First-principles data

We ran r2SCAN on MnFeB (space group Fmmm) (without spin polarization) and found that its mass per unit volume is 7.97 g/cm3, its cohesion energy is 4.69 eV per atom and its electronic density of states at the Fermi level N(E<sub>F</sub>) is 0.78 per eV per atom.

We ran r2SCAN on W<sub>9</sub>ZnC<sub>8</sub> (space group P-6m2) and found that its mass per unit volume is 15.25 g/cm3, its cohesion energy is 7.57 eV per atom and its electronic density of states at the Fermi level N(E<sub>F</sub>) is 0.144 per eV per atom.

We ran r2SCAN+rVV10 on Bi<sub>2</sub>Se<sub>2</sub>S (space group Pnma) and found that its mass per unit volume is 7.32 g/cm3, its E<sub>compound</sub> − E<sub>competing</sub> phases is 19 meV atom⁻¹ and its cohesion energy is 3.14 eV per atom.

We ran r2SCAN on CuFe<sub>2</sub>CrS<sub>5</sub> (space group P2<sub>1</sub>/m) and found that its mass per unit volume is 3.79 g/cm3, its E<sub>compound</sub> − E<sub>competing</sub> phases is 35 meV atom⁻¹ and its cohesion energy is 4.16 eV per atom.

When Hg<sub>3</sub>ZrSe<sub>2</sub>Br<sub>6</sub> (space group C2/c) is calculated with r2SCAN+rVV10, the mass per unit volume is 6.15 g/cm3, the E<sub>compound</sub> − E<sub>competing</sub> phases is -7 meV atom⁻¹ and the cohesion energy is 2.80 eV per atom. Measurements on Hg3ZrSe2Br6 (phase not stated) find a density of 6.16 g/cm³ (calculated from lattice parameters, X-ray density).

When LaC<sub>8</sub> (space group Fddd) is calculated with r2SCAN, the mass per unit volume is 3.90 g/cm3, the E<sub>compound</sub> − E<sub>competing</sub> phases is 28 meV atom⁻¹, the cohesion energy is 7.29 eV per atom and the electronic density of states at the Fermi level N(E<sub>F</sub>) is 0.15 per eV per atom.

When MgScAlO<sub>4</sub> (space group R3m) is calculated with r2SCAN, the mass per unit volume is 3.52 g/cm3.

When CeOs<sub>3</sub>IrB<sub>4</sub> (space group P2) is calculated with PBE, the mass per unit volume is 13.58 g/cm3, the E<sub>compound</sub> − E<sub>competing</sub> phases is 9 meV atom⁻¹, the cohesion energy is 7.33 eV per atom and the electronic density of states at the Fermi level N(E<sub>F</sub>) is 0.61 per eV per atom.

We ran r2SCAN on geikielite (MgTiO<sub>3</sub>) and found that its mass per unit volume is 3.90 g/cm3, its E<sub>compound</sub> − E<sub>competing</sub> phases is -20 meV atom⁻¹ and its cohesion energy is 6.22 eV per atom. Experiment gives it a density of 3.85 g/cm³.

We ran r2SCAN+rVV10 on RbPb<sub>2</sub>Br<sub>5</sub> (space group I4/mcm) and found that its mass per unit volume is 5.88 g/cm3, its E<sub>compound</sub> − E<sub>competing</sub> phases is -22 meV atom⁻¹ and its cohesion energy is 3.13 eV per atom.

When K2PtSb2 (space group Cmcm) is calculated with r2SCAN+rVV10, the mass per unit volume is 5.03 g/cm3, the cohesion energy is 3.13 eV per atom and the electronic density of states at the Fermi level N(E<sub>F</sub>) is 0.478 per eV per atom.

When HgIBr (space group P213) is calculated with r2SCAN+D4, the mass per unit volume is 5.73 g/cm3 and the E<sub>compound</sub> − E<sub>competing</sub> phases is 47 meV atom⁻¹.

We ran r2SCAN on NbMnB4 (space group Pbam) and found that its mass per unit volume is 6.22 g/cm3, its cohesion energy is 6.16 eV per atom and its electronic density of states at the Fermi level N(E<sub>F</sub>) is 0.30 per eV per atom.

We ran r2SCAN+rVV10 on Sm<sub>3</sub>AgSiSe<sub>4</sub>S<sub>3</sub> (space group P6<sub>3</sub>) and found that its mass per unit volume is 6.07 g/cm3 and its E<sub>compound</sub> − E<sub>competing</sub> phases is 29 meV atom⁻¹.

We ran r2SCAN on EuH2B2O5 (space group Cm) and found that its mass per unit volume is 4.25 g/cm3, its E<sub>compound</sub> − E<sub>competing</sub> phases is 43 meV atom⁻¹ and its cohesion energy is 5.66 eV per atom.

We ran PBEsol on antifluorite Rb2S (space group Fm-3m) (+2.4% biaxial strain in the (110) plane) and found that its mass per unit volume is 2.916 g/cm3, its average nearest-neighbor distance is 3.317 Å, its minimum first-shell distance around Rb is 3.317 Å, its maximum first-shell bond length around rubidium is 3.383 Å and its strain perpendicular to the (110) plane is -2.115 %. Experimentally, unstrained Rb2S (C1, Fm-3m) has a density of 2.912 g/cm³.

When FeTiN<sub>2</sub> (space group R-3m) (without spin polarization) is calculated with r2SCAN+rVV10, the mass per unit volume is 6.44 g/cm3, the cohesion energy is 5.84 eV per atom and the electronic density of states at the Fermi level N(E<sub>F</sub>) is 0.046 per eV per atom.

We ran r2SCAN on CrRu (space group Pm-3m) and found that its mass per unit volume is 9.50 g/cm3, its E<sub>compound</sub> − E<sub>competing</sub> phases is 166 meV atom⁻¹, its cohesion energy is 4.73 eV per atom and its electronic density of states at the Fermi level N(E<sub>F</sub>) is 1.35 per eV per atom.

We ran PBE on LaN<sub>3</sub> (space group Fmmm) and found that its mass per unit volume is 4.05 g/cm3, its E<sub>compound</sub> − E<sub>competing</sub> phases is 97 meV atom⁻¹, its cohesion energy is 5.57 eV per atom and its electronic density of states at the Fermi level N(E<sub>F</sub>) is 0.71 per eV per atom.

When MoTiGe2Si2 (space group F222) is calculated with PBEsol, the mass per unit volume is 6.660 g/cm3, the average nearest-neighbor distance is 2.538 Å, the length of lattice vector a is 4.776 Å, the cell length b is 8.397 Å, the c-axis lattice parameter is 8.587 Å and the ⟨d<sub>NN</sub>⟩ (Mo site, 10-fold coordination) is 2.700 Å.

When CaIr<sub>2</sub>SiP (space group I4mm) is calculated with PBEsol, the mass per unit volume is 10.08 g/cm3 and the electronic density of states at the Fermi level N(E<sub>F</sub>) is 0.30 per eV per atom.

When SrZnSi (space group P6<sub>3</sub>/mmc) is calculated with r2SCAN, the mass per unit volume is 4.21 g/cm3, the E<sub>compound</sub> − E<sub>competing</sub> phases is -59 meV atom⁻¹, the cohesion energy is 3.16 eV per atom and the electronic density of states at the Fermi level N(E<sub>F</sub>) is 0.17 per eV per atom. In the lab, SrZnSi (P63/mmc) shows a density of 4.13 g/cm³ (Ni2In type, direct density measurement).

We ran r2SCAN+rVV10 on downeyite (SeO<sub>2</sub>) and found that its mass per unit volume is 4.24 g/cm3, its E<sub>compound</sub> − E<sub>competing</sub> phases is -197 meV atom⁻¹ and its cohesion energy is 3.55 eV per atom. When it is measured, the density is 4.161 g/cm³ (downeyite, X-ray).

We ran r2SCAN+U on Ba<sub>8</sub>Mn<sub>13</sub>Pd<sub>3</sub>O<sub>40</sub> (space group P-1) and found that its mass per unit volume is 5.50 g/cm3.

When Li2Co2GeO5 (space group Cc) is calculated with r2SCAN+U, the mass per unit volume is 4.24 g/cm3 and the E<sub>compound</sub> − E<sub>competing</sub> phases is 44 meV atom⁻¹.

We ran r2SCAN on garnet-type Ca<sub>3</sub>Zn<sub>3</sub>Te<sub>2</sub>O<sub>12</sub> and found that its mass per unit volume is 5.10 g/cm3, its E<sub>compound</sub> − E<sub>competing</sub> phases is -59 meV atom⁻¹ and its cohesion energy is 4.57 eV per atom.

We ran r2SCAN on NaLiF2 (space group Fd-3m) and found that its mass per unit volume is 2.82 g/cm3, its E<sub>compound</sub> − E<sub>competing</sub> phases is 41 meV atom⁻¹ and its cohesion energy is 4.12 eV per atom.

We ran r2SCAN on CaIr<sub>2</sub>Zn<sub>2</sub> (space group P4/nmm) and found that its mass per unit volume is 10.50 g/cm3, its cohesion energy is 4.10 eV per atom and its electronic density of states at the Fermi level N(E<sub>F</sub>) is 0.65 per eV per atom.

When YbCu<sub>4</sub>Cd (space group F-43m) is calculated with r2SCAN, the mass per unit volume is 9.89 g/cm3, the E<sub>compound</sub> − E<sub>competing</sub> phases is -29 meV atom⁻¹, the cohesion energy is 3.32 eV per atom and the electronic density of states at the Fermi level N(E<sub>F</sub>) is 0.72 per eV per atom.

When L12 Ni<sub>3</sub>Pd is calculated with r2SCAN, the mass per unit volume is 9.99 g/cm3, the E<sub>compound</sub> − E<sub>competing</sub> phases is 43 meV atom⁻¹, the cohesion energy is 4.48 eV per atom and the electronic density of states at the Fermi level N(E<sub>F</sub>) is 1.24 per eV per atom.

We ran r2SCAN on Nb3Al2C (space group P4132) and found that its mass per unit volume is 6.41 g/cm3, its E<sub>compound</sub> − E<sub>competing</sub> phases is -24 meV atom⁻¹, its cohesion energy is 6.24 eV per atom and its electronic density of states at the Fermi level N(E<sub>F</sub>) is 0.29 per eV per atom.

We ran r2SCAN+U on Cr2Si2O7 (space group C2/m) and found that its mass per unit volume is 3.92 g/cm3 and its E<sub>compound</sub> − E<sub>competing</sub> phases is 86 meV atom⁻¹.